Formula, Symmetry, Functional, Remark, Result
Cd5Se4Te, R3m, Stillinger-Weber (force field), -, unit cell volume (hexagonal axes) 865.8 Å³; number of formula units Z 3
HfAc2N2S2, I4/mmm, HSE06 hybrid DFT, -, cell volume V (14 atoms) 279.0 Å³
AlFeCuO4, C2221, r2SCAN+U, -, cell volume V (Z = 8) 563.4 Å³
Sn3SiGe4, Amm2, r2SCAN meta-GGA, -, cell volume (16 atoms) 430.8 Å³; volume per atom 26.93 Å³
SiGe, Iba2, SevenNet-l3i5 (machine-learned potential), -, cell volume V 320.8 Å³; number of atoms in the cell 16
C10H4N2S2, P21/c, rVV10, -, unit cell volume (Z = 2) 438.7 Å³
IrCuMo4WTa, Pmm2, GGA-PBEsol, -, volume of the unit cell 120.7 Å³; number of atoms in the cell 8
CuMnSb2, Amm2, r2SCAN meta-GGA, -, unit cell volume (8 atoms) 155.8 Å³
PbCs2Cl5Br, I4mm, GGA-PBEsol, -, unit cell volume (Z = 2) 581.6 Å³
Ti5C3P2, R-3m, PET-OMAD-S (machine-learned potential), -, "volume of the conventional unit cell (hexagonal axes, Z = 3) 351.9 Å³; volume per atom 11.73 Å³"
PdCo35Y12B24, Cmmm, r2SCAN meta-GGA, -, unit cell volume (Z = 2) 1561 Å³
Nb2AlLuO8, Cm, r2SCAN meta-GGA, -, cell volume (Z = 2) 319.9 Å³
hP12-tungsten diboride, P63/mmc, AM05, -, unit-cell volume (12 atoms) 108.2 Å³
TiCoAl, Cmcm, EAM (force field), doubtful: it relaxed to a cell whose proportions differ from the given one's by over 8%, cell volume (12 atoms) 180.7 Å³
Fe8Pt6CoPd, P-1, PET-OMat-S (machine-learned potential), -, unit cell volume 218.6 Å³; number of atoms in the cell 16
SnGeSi4, P3m1, GGA-PBE, -, conventional cell volume 140.0 Å³; number of atoms in the cell 6
SnNi, P213, HSE12s, -, unit-cell volume 126.8 Å³; number of formula units Z 4
Sn3SiO8, C2/m, r2SCAN+D3(BJ), -, conventional cell volume 259.5 Å³; number of formula units Z 2
MgSrS2, Pmmn, GGA-PBEsol, -, conventional cell volume (8 atoms) 182.1 Å³
Zn5RhNi4, P4/mmm, r2SCAN meta-GGA, -, unit cell volume (Z = 1) 119.2 Å³; volume per atom 11.92 Å³
PdSr2O3, Immm, PET-OMat-S (machine-learned potential), -, cell volume (Z = 2) 186.2 Å³
Zn3HgGe2S8, C2, r2SCAN meta-GGA, -, cell volume V (28 atoms) 622.7 Å³
α-trimagnesium diantimonide, -, PET-MAD-S 1.6 (machine-learned potential), -, unit cell volume (Z = 1) 130.5 Å³; volume per atom 26.11 Å³
HgNa2Rb2As2, R-3m, r2SCAN+rVV10, -, "volume of the conventional unit cell (hexagonal axes, Z = 3) 732.3 Å³"
Cd3PdY3Ge2, P-62m, r2SCAN meta-GGA, -, unit cell volume (Z = 1) 195.9 Å³
ScRbF2Br2, P4/mmm, HSE06 hybrid DFT, -, unit cell volume (Z = 1) 152.8 Å³
Ge5Si, Imm2, LAK, -, cell volume (12 atoms) 282.2 Å³
Ni6PtPdCo6Fe2, I-42m, PET-OMat-S (machine-learned potential), -, conventional cell volume 369.7 Å³; number of formula units Z 2
rock-salt sodium bromide, -, GGA-PBEsol, -, volume of the unit cell 206.9 Å³; number of atoms in the cell 8; volume per atom 25.87 Å³
TaTl2KO4, Cm, r2SCAN meta-GGA, -, unit cell volume (Z = 2) 340.0 Å³
cubic perovskite sodium metaantimonate, -, r2SCAN meta-GGA, -, unit-cell volume (5 atoms) 59.34 Å³
BiAlSr2O6, I4/m, HSE06 hybrid DFT, -, unit cell volume 248.1 Å³; number of formula units Z 2